First-principles data

crystal & space group & method & energy of mixing from C and Si in the Fd-3m structure [meV/atom] \\
\hline
Si$_{3}$C$_{5}$ & P$\bar{4}$3m & optB88-vdW & 129.5 \\